DFT results

We ran r2SCAN+rVV10 on CaC2S2O6F6 (R-3) and found that its W_ad on Ag(111) (r²SCAN+rVV10) is 0.19 J m-2.

We ran r2SCAN+rVV10 on cubic STO (Pm3̄m, No. 221) and found that its W_ad on Ag(111) (r²SCAN+rVV10) is 0.65 J m-2, its interface energy with Ag(111) (r2SCAN+rVV10) is 2.01 J m-2 and its ratio of work of adhesion to work of cohesion for the interface with Ag(111) (DFT, r2SCAN+rVV10) is 0.27.